Calculations on Sr₄Sb₂O (space group #11) with r2SCAN+rVV10 yield a bulk modulus B_0 of 30 GPa.

Calculations on Mn₃Pb (space group #221) with r²SCAN (remark: not the ground state) yield a cell volume per atom of 18.2 Å3/atom.

Calculations on FePtAs₆ (space group #12) with r²SCAN yield a nearest-neighbour bond length d(Fe–As) of 2.32 Å and a nearest-neighbour bond length d(Pt–As) of 2.46 Å.

Calculations on Cs₂RuBr₅Cl (space group #107) with r2SCAN+rVV10 yield a conduction-band effective mass of 21.00 m₀.

Calculations on I-42m Ag2BaGeS4(110) on P-3m1 HfS2(0001) with r2SCAN+rVV10 yield an ideal work of separation (W_sep) of 0.38 J m⁻², a shortest interatomic distance across the interface of 2.47 Å and an interfacial dipole energy of -0.63 eV.

With r²SCAN, we obtain for La₈Co₃Zn₂ (space group #10) a lanthanum 5d density of states at the Fermi energy per eV per lanthanum atom of 0.70, a lanthanum 4f density of states at the Fermi energy per eV per lanthanum atom of 0.072, a cobalt 3d density of states at the Fermi energy per eV per cobalt atom of 0.29 and a zinc 3d density of states at the Fermi energy per eV per zinc atom of 0.009.

Calculations on FeCrO₃ (space group #148) with r2SCAN+SOC yield a magnetic anisotropy constant K of -0.55 MJ/m³, a magneto-crystalline anisotropy energy E_MCA of -0.086 meV per magnetic atom and a μ₀M_spin of 0.47 T.

With r2SCAN+rVV10 with HSE06 band edges, we obtain for P4/nmm SrHCl(001)/Pnma CsPbBr₃(010) a valence band step from CsPbBr₃ to SrHCl of -1.24 eV and a conduction band step from CsPbBr₃ to SrHCl of 2.13 eV.

With MN15-L, we obtain for KRbS (space group P63/mmc) a conduction-band effective mass of 0.37 m₀.

With HSE06, we obtain for Nb₄Mo₈IrRh₃ (space group #8) (under biaxial strain of -3% in the (001) plane) a calculated band-gap energy of 0.00 eV.

Calculations on ordered Hf₀.₇₅Ti₀.₂₅Ru (space group #47) with r²SCAN yield a density of states at the Fermi level with spin-orbit coupling of 0.20 per eV per atom and an E_coh with spin-orbit coupling of 6.73 eV per atom.

Calculations on ordered Cs₀.₅Li₀.₅GaH₄ (space group #148) with r²SCAN yield a conduction-band effective mass of 0.61 m₀.

Calculations on Mg₆Pt₅Ga (space group #71) with r²SCAN yield an energy width ΔE of the hyperbolic window of 0.00 eV and an average interband ε₂ between 800 and 2500 nm of 39.

Calculations on Zn₂Hg₄Se₅Te (space group #156) (under biaxial strain of +2% in the (101̄0) plane) with r²SCAN yield a calculated band-gap energy of 0.00 eV.

Calculations on Zr₃Fe₂Si₃ (space group #63) with r²SCAN yield a zirconium 4d density of states at the Fermi energy per eV per zirconium atom of 0.50, an iron 3d density of states at the Fermi energy per eV per iron atom of 0.65 and a silicon 3p density of states at the Fermi energy per eV per silicon atom of 0.084.

Calculations on a SnSe/MgAl₂S₄ van der Waals heterostructure with r2SCAN+rVV10 with HSE06 band edges (remark: this method failed a lab check: barrier for holes) yield a valence band step from SnSe to MgAl₂S₄ of -1.31 eV.